## Mg2TiSnO6 [R3]
DFT-r2SCAN results
energy separation between the two highest valence bands: 0.00 eV